First-principles data

compound, functional, remark, ionic contribution to the electro-optic coefficient r41 [pm/V]
rhabdophane-type lanthanum(III) phosphate, r²SCAN, signs depend on the cell's orientation, 0.09